First-principles data

According to r2SCAN + spin-orbit coupling, free holes in tetragonal digallium pentatelluride [No. 87] (remark: The undoped crystal's own electrons and holes change the coefficient by 10 μV/K or more up to 10¹⁸ per cm³ at 900 K, and the second set's often at heavier doping and lower temperature too. Those values hang on the gap, and on giving electrons and holes the same relaxation time. r2SCAN usually makes a gap too narrow. HSE06 gives these bands a gap of 1.44 eV) has a maximum S²σ/τ at room temperature of 34 ×10¹⁰ W/(m K² s), a maximum S²σ/τ at 600 K of 56 ×10¹⁰ W/(m K² s) and a maximum S²σ/τ at 900 K of 66 ×10¹⁰ W/(m K² s). At the r2SCAN + spin-orbit coupling level, electrons in Ba2GeP2 [P21/c] (remark: The undoped crystal's own electrons and holes change the coefficient by 10 μV/K or more up to 10¹⁸ per cm³ at 600 K and up to 10¹⁹ at 900 K, and the second set's often at heavier doping and lower temperature too. Those values hang on the gap, and on giving electrons and holes the same relaxation time. r2SCAN usually makes a gap too narrow. HSE06 gives these bands a gap of 0.94 eV) shows a maximum S²σ/τ at room temperature of 10 ×10¹⁰ W/(m K² s), a maximum S²σ/τ at 600 K of 22 ×10¹⁰ W/(m K² s) and a maximum S²σ/τ at 900 K of 30 ×10¹⁰ W/(m K² s). At the HSE06 + spin-orbit coupling level, electrons in Ba2SrWO6 [C2/m] shows a maximum S²σ/τ at room temperature for abs(S) ≥ 100 μV/K of 12 ×10¹⁰ W/(m K² s). According to r2SCAN + spin-orbit coupling, conduction-band electrons in orthorhombic BaYAgSe3 [No. 63] has a maximum S²σ/τ at room temperature of 4.1 ×10¹⁰ W/(m K² s), a maximum S²σ/τ at 600 K of 12 ×10¹⁰ W/(m K² s) and a maximum S²σ/τ at 900 K of 21 ×10¹⁰ W/(m K² s). At the r2SCAN + spin-orbit coupling level, free holes in rhombohedral sodium lutetium sulfide [No. 166] shows a maximum S²σ/τ at room temperature of 11 ×10¹⁰ W/(m K² s), a maximum S²σ/τ at 600 K of 33 ×10¹⁰ W/(m K² s) and a maximum S²σ/τ at 900 K of 54 ×10¹⁰ W/(m K² s). At the HSE06 + spin-orbit coupling level, free holes in triclinic ZnAuF5 [No. 2] shows a maximum S²σ/τ at room temperature of 16 ×10¹⁰ W/(m K² s), a maximum S²σ/τ at 600 K of 30 ×10¹⁰ W/(m K² s) and a maximum S²σ/τ at 900 K of 35 ×10¹⁰ W/(m K² s). According to r2SCAN + spin-orbit coupling, free holes in orthorhombic BaYAgTe3 [No. 63] (remark: The undoped crystal's own electrons and holes change the coefficient by 10 μV/K or more up to 10¹⁸ per cm³ at 900 K, and the second set's often at heavier doping and lower temperature too. Those values hang on the gap, and on giving electrons and holes the same relaxation time. r2SCAN usually makes a gap too narrow. HSE06 gives these bands a gap of 1.09 eV) has a maximum S²σ/τ at room temperature of 3.8 ×10¹⁰ W/(m K² s), a maximum S²σ/τ at 600 K of 12 ×10¹⁰ W/(m K² s) and a maximum S²σ/τ at 900 K of 21 ×10¹⁰ W/(m K² s). According to r2SCAN + spin-orbit coupling, free holes in triclinic CdAlCl4 [No. 2] (remark: The holes are so heavy that they may hop rather than move in bands, which the calculation assumes) has a maximum S²σ/τ at room temperature of 9.7 ×10¹⁰ W/(m K² s), a maximum S²σ/τ at 600 K of 11 ×10¹⁰ W/(m K² s) and a maximum S²σ/τ at 900 K of 10 ×10¹⁰ W/(m K² s). According to r2SCAN + spin-orbit coupling, free holes in orthorhombic yttrium oxynitrate [No. 54] has a maximum S²σ/τ at room temperature of 33 ×10¹⁰ W/(m K² s), a maximum S²σ/τ at 600 K of 40 ×10¹⁰ W/(m K² s) and a maximum S²σ/τ at 900 K of 39 ×10¹⁰ W/(m K² s). According to HSE06 + spin-orbit coupling, conduction-band electrons in monoclinic PtGeO4 [No. 12] has a maximum S²σ/τ at room temperature of 5.6 ×10¹⁰ W/(m K² s), a maximum S²σ/τ at 600 K of 25 ×10¹⁰ W/(m K² s) and a maximum S²σ/τ at 900 K of 48 ×10¹⁰ W/(m K² s). According to HSE06 + spin-orbit coupling, free holes in orthorhombic Ba4TeSe3 [No. 47] has a maximum S²σ/τ at room temperature for abs(S) ≥ 100 μV/K of 9.2 ×10¹⁰ W/(m K² s). According to r2SCAN + spin-orbit coupling, free holes in monoclinic InAl2As3 [No. 9] has a maximum S²σ/τ at room temperature for abs(S) ≥ 100 μV/K of 8.4 ×10¹⁰ W/(m K² s) and a maximum S²σ/τ at 600 K for abs(S) ≥ 100 μV/K of 33 ×10¹⁰ W/(m K² s). According to r2SCAN + spin-orbit coupling, conduction-band electrons in triclinic silver pyrosulfate [No. 2] has a maximum S²σ/τ at room temperature of 3.0 ×10¹⁰ W/(m K² s), a maximum S²σ/τ at 600 K of 8.1 ×10¹⁰ W/(m K² s) and a maximum S²σ/τ at 900 K of 15 ×10¹⁰ W/(m K² s). According to r2SCAN + spin-orbit coupling, free holes in cubic In4AsP3 [No. 215] (remark: The undoped crystal's own electrons and holes change the coefficient by 10 μV/K or more up to 10¹⁸ per cm³ at 900 K, and the second set's often at heavier doping and lower temperature too. Those values hang on the gap, and on giving electrons and holes the same relaxation time. r2SCAN usually makes a gap too narrow. HSE06 gives these bands a gap of 1.10 eV) has a maximum S²σ/τ at room temperature for abs(S) ≥ 100 μV/K of 10 ×10¹⁰ W/(m K² s). At the HSE06 + spin-orbit coupling level, conduction-band electrons in orthorhombic Li2PdO2 [No. 71] shows a maximum S²σ/τ at room temperature of 12 ×10¹⁰ W/(m K² s), a maximum S²σ/τ at 600 K of 33 ×10¹⁰ W/(m K² s) and a maximum S²σ/τ at 900 K of 56 ×10¹⁰ W/(m K² s). According to r2SCAN + spin-orbit coupling, free holes in orthorhombic Sr4(CN2)N2 [No. 62] (remark: The undoped crystal's own electrons and holes change the coefficient by 10 μV/K or more up to 10¹⁸ per cm³ at 900 K, and the second set's often at heavier doping and lower temperature too. Those values hang on the gap, and on giving electrons and holes the same relaxation time. r2SCAN usually makes a gap too narrow; The holes are so heavy that they may hop rather than move in bands, which the calculation assumes) has a maximum S²σ/τ at room temperature of 6.8 ×10¹⁰ W/(m K² s), a maximum S²σ/τ at 600 K of 7.4 ×10¹⁰ W/(m K² s) and a maximum S²σ/τ at 900 K of 8.8 ×10¹⁰ W/(m K² s).